Simulation summary

Task: estimate the r2SCAN meta-GGA result for Ba3Sc2O6 (I4/mmm).
Answer: total magnetic moment per atom 0.0 μB per atom

Task: estimate the r2SCAN with HSE06 band edges result for Al on Ge's site in Cd2GeSiP4 (I-4).
Answer: transition level ε(0/-) measured from the VBM 0.03 eV and transition level ε(0/-) measured down from the CBM 2.05 eV

Task: estimate the r2SCAN meta-GGA result for Tb2PtGa4Si2 (No. 139).
Answer: crystal density 8.18 g/cm³, formation energy ΔEcp relative to the most competing phases 98 meV atom⁻¹ and density of states at the Fermi level 0.37 per eV per atom

Q: What does HSE12s give for LaScP2 (No. 123)?
A: The lowest Γ-point phonon frequency excluding acoustic modes (imaginary reported as negative) is 22.58 cm-1.